Calculated properties

Q: What does r²SCAN + SOC give for free carriers (electrons) in Ca3O6W (space group P21/c, no. 14)?
A: The Seebeck coefficient (1e+18 cm⁻³ doping, 900 K) is -763 μV K⁻¹, the Seebeck coefficient (1e+19 cm⁻³ doping, 900 K) is -564 μV K⁻¹, the Seebeck coefficient (1e+20 cm⁻³ doping, 900 K) is -368 μV K⁻¹ and the Seebeck coefficient (1e+21 cm⁻³ doping, 900 K) is -184 μV K⁻¹.

Q: What does HSE06 + SOC give for valence-band holes in alpha-SSn?
A: The Seebeck coefficient (1e+18 cm⁻³ doping, 900 K) is 637 μV K⁻¹, the Seebeck coefficient (1e+19 cm⁻³ doping, 900 K) is 448 μV K⁻¹, the Seebeck coefficient (1e+20 cm⁻³ doping, 900 K) is 254 μV K⁻¹ and the Seebeck coefficient (1e+21 cm⁻³ doping, 900 K) is 96 μV K⁻¹.

Q: What does HSE06 + SOC give for valence-band holes in ordered Hf0.875Zr0.125O2 (space group P1, no. 1)?
A: The Seebeck coefficient (1e+18 cm⁻³ doping, 900 K) is 809 μV K⁻¹, the Seebeck coefficient (1e+19 cm⁻³ doping, 900 K) is 610 μV K⁻¹, the Seebeck coefficient (1e+20 cm⁻³ doping, 900 K) is 413 μV K⁻¹ and the Seebeck coefficient (1e+21 cm⁻³ doping, 900 K) is 221 μV K⁻¹.

Q: What does HSE06 + SOC give for free carriers (electrons) in IrSi3Y (space group I4mm, no. 107)?
A: The Seebeck coefficient (1e+18 cm⁻³ doping, 900 K) is 2 μV K⁻¹, the Seebeck coefficient (1e+19 cm⁻³ doping, 900 K) is 2 μV K⁻¹, the Seebeck coefficient (1e+20 cm⁻³ doping, 900 K) is 2 μV K⁻¹ and the Seebeck coefficient (1e+21 cm⁻³ doping, 900 K) is 2 μV K⁻¹.

Q: What does r²SCAN + SOC give for valence-band holes in Ga2P4Sr3 (space group Pnnm, no. 58) (remark: The undoped crystal's own electrons and holes change the coefficient by 10 μV/K or more up to 10¹⁹ per cm³ at 900 K, and the second set's often at heavier doping and lower temperature too. Those values hang on the gap, and on giving electrons and holes the same relaxation time. r2SCAN usually makes a gap too narrow. HSE06 gives these bands a gap of 1.20 eV)?
A: The Seebeck coefficient (1e+18 cm⁻³ doping, 900 K) is 180 μV K⁻¹, the Seebeck coefficient (1e+19 cm⁻³ doping, 900 K) is 409 μV K⁻¹, the Seebeck coefficient (1e+20 cm⁻³ doping, 900 K) is 228 μV K⁻¹ and the Seebeck coefficient (1e+21 cm⁻³ doping, 900 K) is 73 μV K⁻¹.

Q: What does r²SCAN + SOC give for valence-band holes in ordered RuAs1.5P0.5 (space group Pm, no. 6) (remark: The undoped crystal's own electrons and holes change the coefficient by 10 μV/K or more up to 10¹⁸ per cm³ at 600 K and up to 10²⁰ at 900 K, and the second set's often at heavier doping and lower temperature too. Those values hang on the gap, and on giving electrons and holes the same relaxation time. r2SCAN usually makes a gap too narrow. HSE06 gives these bands a gap of 0.84 eV)?
A: The Seebeck coefficient (1e+18 cm⁻³ doping, 900 K) is 53 μV K⁻¹, the Seebeck coefficient (1e+19 cm⁻³ doping, 900 K) is 214 μV K⁻¹, the Seebeck coefficient (1e+20 cm⁻³ doping, 900 K) is 331 μV K⁻¹ and the Seebeck coefficient (1e+21 cm⁻³ doping, 900 K) is 185 μV K⁻¹.

Task: estimate the HSE06 + SOC result for free carriers (electrons) in MoO2Cl2·H2O (space group Pmn21, no. 31).
Answer: Seebeck coefficient (1e+18 cm⁻³ doping, 900 K) -804 μV K⁻¹, Seebeck coefficient (1e+19 cm⁻³ doping, 900 K) -605 μV K⁻¹, Seebeck coefficient (1e+20 cm⁻³ doping, 900 K) -406 μV K⁻¹ and Seebeck coefficient (1e+21 cm⁻³ doping, 900 K) -203 μV K⁻¹

Q: What does r²SCAN + SOC give for free carriers (electrons) in BaGa2GeSe6 (space group P1, no. 1)?
A: The Seebeck coefficient (1e+18 cm⁻³ doping, 900 K) is -716 μV K⁻¹, the Seebeck coefficient (1e+19 cm⁻³ doping, 900 K) is -518 μV K⁻¹, the Seebeck coefficient (1e+20 cm⁻³ doping, 900 K) is -320 μV K⁻¹ and the Seebeck coefficient (1e+21 cm⁻³ doping, 900 K) is -125 μV K⁻¹.

Q: What does r²SCAN + SOC give for free carriers (electrons) in BeF4Tl2 (space group Pnma, no. 62)?
A: The Seebeck coefficient (1e+18 cm⁻³ doping, 900 K) is -699 μV K⁻¹, the Seebeck coefficient (1e+19 cm⁻³ doping, 900 K) is -501 μV K⁻¹, the Seebeck coefficient (1e+20 cm⁻³ doping, 900 K) is -307 μV K⁻¹ and the Seebeck coefficient (1e+21 cm⁻³ doping, 900 K) is -135 μV K⁻¹.

Task: estimate the r²SCAN + SOC result for electrons in TaRhGe (space group Pnma) (remark: The undoped crystal's own electrons and holes change the coefficient by 10 μV/K or more up to 10²⁰ per cm³ at 300 K, up to 10²¹ at 600 K and up to 10²¹ at 900 K, and the second set's often at heavier doping and lower temperature too. Those values, of which some even have their sign reversed, hang on the overlap, and on giving electrons and holes the same relaxation time. HSE06 gives these bands no gap).
Answer: Seebeck coefficient (1e+18 cm⁻³ doping, 900 K) 4 μV K⁻¹, Seebeck coefficient (1e+19 cm⁻³ doping, 900 K) 3 μV K⁻¹, Seebeck coefficient (1e+20 cm⁻³ doping, 900 K) 1 μV K⁻¹ and Seebeck coefficient (1e+21 cm⁻³ doping, 900 K) -22 μV K⁻¹

Q: What does r²SCAN + SOC give for free carriers (electrons) in BaP4Pd2 (space group I4/mmm, no. 139) (remark: The undoped crystal's own electrons and holes change the coefficient by 10 μV/K or more up to 10²¹ per cm³ at 300 K, up to 10²¹ at 600 K and up to 10²¹ at 900 K, and the second set's often at heavier doping and lower temperature too. Those values, of which some even have their sign reversed, hang on the overlap, and on giving electrons and holes the same relaxation time. r2SCAN can close a real gap. HSE06 gives these bands no gap)?
A: The Seebeck coefficient (1e+18 cm⁻³ doping, 900 K) is 30 μV K⁻¹, the Seebeck coefficient (1e+19 cm⁻³ doping, 900 K) is 30 μV K⁻¹, the Seebeck coefficient (1e+20 cm⁻³ doping, 900 K) is 29 μV K⁻¹ and the Seebeck coefficient (1e+21 cm⁻³ doping, 900 K) is 8 μV K⁻¹.

Q: What does HSE06 + SOC give for free carriers (electrons) in O14Rb2Te2U3 (space group P-1, no. 2) (remark: The electrons are so heavy that they may hop rather than move in bands, which the calculation assumes)?
A: The Seebeck coefficient (1e+18 cm⁻³ doping, 900 K) is -804 μV K⁻¹, the Seebeck coefficient (1e+19 cm⁻³ doping, 900 K) is -606 μV K⁻¹, the Seebeck coefficient (1e+20 cm⁻³ doping, 900 K) is -407 μV K⁻¹ and the Seebeck coefficient (1e+21 cm⁻³ doping, 900 K) is -207 μV K⁻¹.